Within r2SCAN, ScPt7 (space group Fm-3m, #225) is found to have a states at Fermi level with spin-orbit coupling of 0.97 per eV per atom and a cohesive energy with spin-orbit coupling of 5.54 eV/atom.
Within rVV10, InAl3N3Sb (space group P3m1, #156) is found to have a formation energy of -0.96 eV per atom.
CaNd3Te4 (space group Pm-3m, #221) was studied in r2SCAN, for the best-conducting or the mean polarisation, where its energy of the lowest plasmon for the best-conducting or the mean polarisation equals 1.91 eV.
Pa-3 ZnSe2(100) on I-42m Cu2CdSnTe4(001) was studied in r2SCAN+rVV10, where its work of separation equals 0.553 J/m², its shortest distance across equals 2.42 Å and its interface dipole equals 0.0485 eV.
CrUMoO6 (space group P-31c) was studied in HSE06, where its theoretical least direct gap equals 1.76 eV.
Within r2SCAN+rVV10 with HSE06 band edges, single-layer InSe supported on Pd(110) (remark: this method failed a lab check: a barrier's change between two contacts, against spectra) is found to have an electron barrier of 0.667 eV and a hole barrier of 1.74 eV.
AgCu2SbTe4 (space group I-42m, #121) was studied in r2SCAN+rVV10, where its states at Fermi level with spin-orbit coupling equals 0.13 per eV per atom.
Within PBEsol, SrCaGa (space group P4/nmm, #129) is found to have a lowest optical phonon at the zone centre (negative if imaginary) of 66.05 cm⁻¹.
Tl2NiCl2F2 (space group C2/m, #12) was studied in r2SCAN+U+rVV10, where its energy above hull equals 45 meV/atom, its density equals 6.56 g/cm³ and its formation energy with spin-orbit coupling equals -1.548 eV/atom.
Within r2SCAN, Ca3AlN (space group Pm-3m, #221) is found to have an energy of the cheapest swap of two unlike atoms of 0.28 eV.
ScNiIr2B (space group P4/mmm, #123) was studied in r2SCAN, where its states at the Fermi level per eV per atom of its element (Sc 3d) equals 0.033, its states at the Fermi level per eV per atom of its element (Ni 3d) equals 0.25, its states at the Fermi level per eV per atom of its element (Ir 5d) equals 0.075 and its states at the Fermi level per eV per atom of its element (B 2p) equals 0.057.
Within r2SCAN with HSE06 band edges, a chlorine-on-oxygen substitution (Cl_O) in scandium niobate (space group Pnc2, #30) (4c site (0.19, 0.21, 0.29)) (remark: further charges may be stable) is found to have a transition level above valence band (+1/0) of 4.08 eV and a transition level below conduction band (+1/0) of 0.83 eV.
KNbS3 (space group P21/m, #11) was studied in r2SCAN+rVV10 shifted to the HSE06 gap, where its refractive index at long wavelengths equals 2.66, its electronic permittivity equals 7.10, its refractive index at 589 nm equals 2.67, its birefringence at long wavelengths equals 0.667, its birefringence at 589 nm equals 0.177 and its onset of direct absorption at 1 per μm equals 1.30 eV.
Within optB88-vdW, PdHF6 (space group C2/m) (+1.5% biaxial strain in the (001) plane) (remark: doubtful: the average over energy may be far from the value at the Fermi level itself, and can even change the other way) is found to have a density of states within about 0.2 eV of the Fermi level of 0.770 states/eV per atom.
Within strained cells' stresses (r2SCAN), Sn7SiO16 (space group Immm, #71) is found to have a longitudinal modulus, as AMSET was given it of 350 GPa.
Sc6PtAg5 (space group Immm, #71) was studied in r2SCAN, where its absorption of a small sphere in water (400 to 700 nm) equals 28 μm²/μm³ and its absorption of a small sphere in water (700 to 1350 nm) equals 8.9 μm²/μm³.